ZnPdGa2Te5 [P3m1] by r2SCAN+rVV10 => magnetic moment per formula unit 0.00 μB
tetragonal Li2Mg5Ti3O5N3F2 [P4/mmm] by DFT (r2SCAN) => net magnetisation per formula unit 0.00 μ_B
trigonal ReMo2Se4Te2 [P3m1] by HSEsol (remark: another spin order may be lower) => net magnetisation per formula unit 0.89 μ_B
trigonal Ge2Sb2Se3S2 [P-3m1] by optB86b-vdW => magnetic moment 0.00 μB per formula unit
KLiPuBr6 [P-31c] by r2SCAN+rVV10 => total spin moment 4.00 μB/formula unit
tetragonal GdCo4Sn6 [I-42m] by DFT (r2SCAN) => total magnetic moment 8.83 μB/formula unit
MnAuO2 [C2/m] by r2SCANh => total magnetic moment per formula unit 0.00 μB
AlHfTe3 [R-3] by HSE06+D3 => magnetic moment per formula unit 0.00 μB
hexagonal Pt3TlGa2 [P6/mmm] by DFT-PBE => total magnetic moment 0.00 μB/formula unit
rhombohedral PoS2 [R-3m] by r2SCAN+D4 => magnetic moment 0.00 μB/formula unit
B2 MnNi [Pm-3m] by MGGAC => total spin moment 4.86 μB/formula unit
tetragonal Li2Cu4TiWTe8 [I-4m2] by hybrid DFT (HSE06) => magnetic moment per formula unit 0.00 μB
trigonal Eu2Au12As6P [P-3] by PBE+U (remark: another spin order may be lower) => net magnetisation per formula unit 14.05 μ_B
Li2CoBr4 [Cmmm] by r2SCAN+rVV10 => magnetic moment 3.00 μB/formula unit
hexagonal Ca3WInAs5 [P6_3/m] by DFT (r2SCAN) => net moment per formula unit 0.00 μB
monoclinic ZnB2S4 [P2_1] by DFT (r2SCAN) => net magnetisation per formula unit 0.00 μ_B
orthorhombic LiCl·H2O [Cmcm] by DFT (r2SCAN) => net moment per formula unit 0.00 μB
rhombohedral BaFe2SnO6 [R32] by DFT-PBEsol (remark: another spin order may be lower) => net magnetic moment 6.16 μB per formula unit
tetragonal Nb4MnPt5 [P4/mmm] by DFT (r2SCAN) => total spin moment 0.00 μB/formula unit
La4P2I3 [P-3m1] by r2SCAN+D4 => magnetic moment per formula unit 0.00 μB
trigonal LiTlMoF6 [P312] by PBEsol+SOC (remark: another spin order may be lower) => net moment per formula unit 1.99 μB
hexagonal vanadium monoselenide [P6_3/mmc] by BLYP (remark: not the ground state) => magnetic moment 2.90 μB/formula unit
monoclinic yttrium pyrogermanate [P2_1/c] by DFT (r2SCAN) => net moment per formula unit 0.00 μB
monoclinic Ni5Al3Si7 [C2] by DFT (r2SCAN) => total spin moment 0.00 μB/formula unit
tetragonal CsMn2P2 [I4/mmm] by DFT (LDA) (remark: other calculations of this phase find no net moment) => total magnetic moment per formula unit 3.40 μB
monoclinic tellurium diiodide [P2_1/c] by r2SCAN+rVV10 => net magnetisation per formula unit 0.00 μ_B
monoclinic GdP5 [P2_1/m] by DFT (r2SCAN) => total magnetic moment per formula unit 0.00 μB
cubic magnesium telluride [I-43m] by r2SCAN+rVV10 => net magnetic moment 0.00 μB/formula unit
hexagonal CsLaS2 [P6_3/mmc] by r2SCAN+rVV10 => magnetic moment per formula unit 0.00 μB
Ti3Cr5 [Im-3m] by DFT (LDA) (remark: doubtful: the smearing may have much effect on the result) => magnetic moment 0.00 μB per formula unit
L12 YPd3 by DFT (r2SCAN) => magnetic moment 0.00 μB per formula unit
tetragonal Ti3Mo2Co [P4/mmm] by optB88-vdW => net magnetic moment 0.17 μB per formula unit